Calculated properties

r²SCAN+rVV10 predicts that BaPdSi [P-6m2] has a net magnetization of 0.12 μB/atom.
RPBE gives barium manganite [P63mc] (remark: in its own antiferromagnetic order) a net magnetization of 0.00 μB/atom.
r²SCAN gives SrMgAg2 [Pnma] a net magnetization of 0.00 μB/atom.
r²SCAN gives GdCo2SiC [Cmcm] a net magnetization of 0.00 μB/atom.